With r²SCAN+U, we obtain for CoO12P4 [P-1] a unit cell volume (Z = 2) of 415.8 Å³. Calculations on CuGeYb [P6_3/mmc] with DFT-r2SCAN yield a unit cell volume of 110.6 Å³ and a number of atoms in the cell of 6. Calculations on FeNiAl2 [P4/mmm] with SCAN+rVV10 yield a volume of the conventional unit cell of 45.39 Å³ and a number of atoms in the cell of 4. With DFT-PBE, we obtain for GaO3Sc [C2/m] a unit cell volume (20 atoms) of 242.6 Å³. With DFT-r2SCAN, we obtain for FeHfSi2Zr [C2/m] a unit cell volume of 319.2 Å³ and a number of atoms in the cell of 20. Calculations on In5Sr4Y [P4/mmm] with DFT-r2SCAN yield a conventional cell volume of 318.4 Å³, a number of atoms in the cell of 10 and a volume per atom of 31.84 Å³. With DFT-r2SCAN, we obtain for L12 CoNi3 [Pm-3m] a volume of the unit cell (4 atoms) of 42.30 Å³. Calculations on CGe2Os2Th2 [C2/m] with DFT-r2SCAN yield a unit cell volume (Z = 2) of 265.0 Å³. Calculations on LaAg2 [Imma] with DFT-PBEsol yield a unit-cell volume of 278.8 Å³ and a number of atoms in the cell of 12. With PET-OMat-S+D3(BJ) (machine-learned potential), we obtain for AlGaIn2N4 [Fmm2] a volume of the conventional unit cell of 842.6 Å³ and a number of formula units Z of 8. With vdW-DF-cx, we obtain for Heusler Rh2MnSn [Fm-3m] a unit cell volume of 239.2 Å³, a number of formula units Z of 4 and a volume per atom of 14.95 Å³. With DFT-PBE, we obtain for Fe15Mo2Nd2 [R-3m] a conventional cell volume (hexagonal axes, Z = 3) of 799.1 Å³. With vdW-DF-cx, we obtain for tetradymite (Bi2Te2S) [R-3m] a conventional cell volume (hexagonal axes, 15 atoms) of 464.5 Å³. Calculations on Ge4SSe2Te [P4/mmm] with PET-OMat-S (machine-learned potential) yield a unit cell volume of 186.6 Å³, a number of formula units Z of 1 and a volume per atom of 23.32 Å³. With DFT (LDA), we obtain for chalcopyrite cadmium germanium arsenide [I-42d] a cell volume V of 387.5 Å³ and a number of atoms in the cell of 16. Calculations on Nb2Se5 [C2/m] with DFT-PBEsol yield a unit cell volume (Z = 16) of 2964 Å³.